magnesium fluoroborate (Mg(BF<sub>4</sub>)<sub>2</sub>) (C2/m, no. 12)
functional: r2SCAN+rVV10
mean atoms-in-molecules (AIM) basin volume for Mg: 4.8 Å3
mean atoms-in-molecules (AIM) basin volume for B: 1.0 Å3
mean atoms-in-molecules (AIM) basin volume for F: 14.4 Å3

Hg<sub>2</sub>Na<sub>3</sub> (P4<sub>2</sub>/mnm, no. 136)
functional: r²SCAN
mean atoms-in-molecules (AIM) basin volume for Na: 11.7 Å3
mean atoms-in-molecules (AIM) basin volume for Hg: 50.1 Å3